{"formula": "MoAg", "sg": "Cmmm", "xc": "LDA", "cell volume [Å³]": 61.62, "number of formula units Z": 2}